First-principles data

Ag3ZnAl4 (space group Immm) | r2SCAN meta-GGA | permittivity at 633 nm (ε1) -12 | permittivity at 633 nm (ε2) 35
Th3P4-type Nd3Te4 | PBE0 (remark: 4f levels left out) | calculated band gap 0.00 eV
MgAu7Al2 (space group I4/mmm) | r2SCAN meta-GGA | interband ε2 (0.5 eV) 47 | interband ε2 (0.75 eV) 50 | interband ε2 (1 eV) 67 | interband ε2 (1.25 eV) 40 | interband ε2 (1.5 eV) 23 | interband ε2 (2 eV) 11
RuN2 (space group Pnnm), at 600 K | r2SCAN meta-GGA | frequency below which heat is carried in 100 nm grains (50%) 140 cm-1 | frequency below which heat is carried in 100 nm grains (90%) 368 cm-1
MgCd2ZnTe4 (space group I-4), Te vacancy | DD-RSH-CAM | transition level above valence band (+2/0) 1.17 eV | transition level below conduction band (+2/0) 1.46 eV | transition level above valence band (0/-2) 2.31 eV | transition level below conduction band (0/-2) 0.31 eV
W3As5Br (space group Cm), far pair | r2SCAN+rVV10 | density of states within about 0.4 eV of the Fermi level 0.468 states/eV per atom
BaY2PdO5 (space group P4/mbm) | r2SCAN shifted to the HSE06 gap | refractive index at long wavelengths 2.14 | electronic permittivity 4.56 | refractive index at 589 nm 2.19 | birefringence at long wavelengths 0.082 | birefringence at 589 nm 0.098 | Abbe number 29
(10-11) Sc4HfN4 surface (space group R-3m), film thickness 5.5 Å | HSE06 hybrid DFT | density of states within about 0.2 eV of the Fermi level 0.490 states/eV per atom
Cs3NaNp2O9 (space group P-3m1) | r2SCAN shifted to the HSE06 gap | onset of direct absorption at 1 per μm 2.98 eV | calculated onset above band gap 0.20 eV | onset of direct absorption at 10 per μm 3.72 eV | direct absorption at 589 nm 0.00 per μm | efficiency of an ideal solar cell 0.5 μm thick by direct absorption 3.9 %
NiSc6S4 (space group Cmcm) | r2SCAN meta-GGA | permittivity at 633 nm (ε1) -3.4 | permittivity at 633 nm (ε2) 9.3
Ba2ScWO6 (space group R-3m) | GW (G0W0@HSE06) | calculated least direct gap 1.62 eV | quasiparticle weight at valence top 0.75 | quasiparticle weight at conduction bottom 0.78
Hf3CuZn3 (space group Imm2) | r2SCAN meta-GGA | states at Fermi level with spin-orbit coupling 0.78 per eV per atom | cohesive energy with spin-orbit coupling 3.96 eV/atom